Computed values

We ran HSE on the boron-vacancy pair (B_{Be}–Vac_{Be}) in wurtzite beryllium oxide (remark: some electrons of B_Be–v_Be(-5) may be the host's own; B_Be–v_Be(-5) may not be converged) and found that its defect magnetic moment μ in the q = -5 state is 0 μB.
We ran HSE on the magnesium-vacancy pair (Mg_{Cu}–Vac_{O}) in cuprite cuprous oxide and found that its defect magnetic moment μ in the q = -1 state is 0 μB.
We ran HSE on the nitrogen-nitrogen pair (N_{P}–N_{P}) in indium phosphide and found that its defect magnetic moment μ in the q = 0 state is 0 μB.
We ran HSE on the hafnium-lanthanum pair (Hf_{Al}–La_{Al}) in corundum (alumina) (remark: some electrons of Hf_Al–La_Al(-2) may be the host's own; the host may rearrange around Hf_Al–La_Al(-2)) and found that its defect magnetic moment μ in the q = -2 state is 1 μB.
When the germanium-hydrogen pair (Ge_{Y}–Hᵢ) in C-type yttrium oxide is calculated with HSE, the defect magnetic moment μ in the q = +2 state is 0 μB, the defect magnetic moment μ in the q = 0 state is 0 μB and the defect magnetic moment μ in the q = -2 state is 0 μB.
We ran HSE on the carbon-yttrium pair (C_{N}–Y_{Al}) in aluminum nitride and found that its defect magnetic moment μ in the q = +3 state is 0 μB, its defect magnetic moment μ in the q = 0 state is 1 μB and its defect magnetic moment μ in the q = -1 state is 0 μB.
When the hafnium-magnesium pair (Hf_{Zr}–Mg_{Zr}) in baddeleyite (zirconia) is calculated with HSE (remark: the host may rearrange around Hf_Zr–Mg_Zr(+1)), the defect magnetic moment μ in the q = +1 state is 1 μB.
We ran HSE on the nitrogen-vacancy pair (N_{O}–Vac_{O}) in ordered Hf₀.₅Zr₀.₅O₂ [Pc] (an ordered alloy) (remark: a level of N_O–v_O may be missing) and found that its defect magnetic moment μ in the q = +3 state is 0 μB, its defect magnetic moment μ in the q = +1 state is 0 μB, its defect magnetic moment μ in the q = 0 state is 1 μB, its defect magnetic moment μ in the q = -1 state is 0 μB, its defect magnetic moment μ in the q = -2 state is 1 μB and its defect magnetic moment μ in the q = -3 state is 0 μB.
We ran HSE on a silicon vacancy defect (Vac_{Si}) in β-silicon nitride (remark: v_Si(-4) may not be converged; v_Si can rearrange into a lower defect) and found that its defect magnetic moment μ in the q = -4 state is 0 μB.
When B on Ga's site next to a vacancy of Ga in zinc-blende GaAs [F-43m] is calculated with HSE (remark: B_Ga–v_Ga can rearrange into a lower defect; another spin is within 0.1 eV), the defect magnetic moment μ in the q = 0 state is 3 μB.
When a scandium vacancy defect (Vac_{Sc}) in cubic scandium oxide is calculated with HSE, the defect magnetic moment μ in the q = 0 state is 1 μB and the defect magnetic moment μ in the q = -3 state is 0 μB.
When the phosphorus-vacancy pair (P_{C}–Vac_{Si}) in 4H-silicon carbide is calculated with HSE (remark: P_C–v_Si can rearrange into a lower defect), the defect magnetic moment μ in the q = -2 state is 1 μB and the defect magnetic moment μ in the q = -3 state is 0 μB.
When the arsenic-vacancy pair (As_{Si}–Vac_{O}) in quartz (silica) [P3₂21] is calculated with HSE, the defect magnetic moment μ in the q = 0 state is 1 μB and the defect magnetic moment μ in the q = -1 state is 0 μB.
We ran HSE on the arsenic-lithium pair (As_{N}–Li_{Ga}) in gallium nitride (remark: As_N–Li_Ga(+2) can rearrange into a lower defect; As_N–Li_Ga(+2) has rearranged away from the named sites; As_N–Li_Ga can rearrange into a lower defect) and found that its defect magnetic moment μ in the q = +2 state is 0 μB.
When N on P's site next to a vacancy of P in zinc-blende GaP [F-43m] is calculated with HSE (remark: N_P–v_P can rearrange into a lower defect), the defect magnetic moment μ in the q = +3 state is 0 μB, the defect magnetic moment μ in the q = +1 state is 0 μB and the defect magnetic moment μ in the q = -1 state is 0 μB.
We ran HSE on the zirconium-oxygen pair (Zr_{Ga}–Oᵢ) in beta-gallium oxide [C2/m] and found that its defect magnetic moment μ in the q = +2 state is 1 μB, its defect magnetic moment μ in the q = +1 state is 0 μB and its defect magnetic moment μ in the q = -1 state is 0 μB.
When the sulfur-sulfur pair (S_{C}–S_{C}) in carbon [Fd3̄m] is calculated with HSE (remark: S_C–S_C(+3) may not be converged), the defect magnetic moment μ in the q = +3 state is 1 μB.
We ran HSE on a boron antisite on the nitrogen site (B_{N}) in hexagonal boron nitride and found that its defect magnetic moment μ in the q = 0 state is 0 μB, its defect magnetic moment μ in the q = -1 state is 1 μB and its defect magnetic moment μ in the q = -2 state is 0 μB.
We ran HSE on a calcium-for-lanthanum substitution (Ca_{La}) in rhombohedral perovskite lanthanum aluminate and found that its defect magnetic moment μ in the q = +1 state is 2 μB, its defect magnetic moment μ in the q = 0 state is 1 μB and its defect magnetic moment μ in the q = -1 state is 0 μB.
When the aluminum-titanium pair (Al_{Hf}–Ti_{Hf}) in monoclinic hafnium oxide [P2₁/c] is calculated with HSE (remark: the host may rearrange around Al_Hf–Ti_Hf(+1)), the defect magnetic moment μ in the q = +1 state is 2 μB.
When the tin-chromium pair (Sn_{Si}–Crᵢ) in silicon is calculated with HSE, the defect magnetic moment μ in the q = +1 state is 5 μB.
We ran HSE on the niobium-oxygen pair (Nb_{W}–O_{Se}) in 2H-tungsten diselenide [P6₃/mmc] and found that its defect magnetic moment μ in the q = 0 state is 1 μB and its defect magnetic moment μ in the q = -1 state is 0 μB.